Calculated properties

compound	symmetry	functional	remark	result
glassy Al$_{0.43}$Ge$_{0.42}$Si$_{0.1}$Ga$_{0.05}$O$_{1.76}$	-	r²SCAN+rVV10	a learned potential made the glass	specific mass 3.59 g/cm3
InMo$_{3}$N$_{5}$	Cmcm	r2SCAN meta-GGA	-	volumetric mass density 7.81 g/cm3; decomposition energy (negative if stable) 110 meV atom⁻¹; crystal binding energy relative to isolated atoms 5.15 eV per atom; electronic density of states at the Fermi level N(E$_{F}$) 0.06 per eV per atom
Hf$_{4}$BN$_{2}$	R-3m	r2SCAN meta-GGA	-	volumetric mass density 12.78 g/cm3; decomposition energy (negative if stable) 70 meV atom⁻¹; crystal binding energy relative to isolated atoms 7.21 eV per atom; electronic density of states at the Fermi level N(E$_{F}$) 0.36 per eV per atom
ScInTe2	R-3m	r²SCAN+rVV10	-	volumetric mass density 5.72 g/cm3; decomposition energy (negative if stable) 21 meV atom⁻¹; crystal binding energy relative to isolated atoms 3.96 eV per atom; electronic density of states at the Fermi level N(E$_{F}$) 0.13 per eV per atom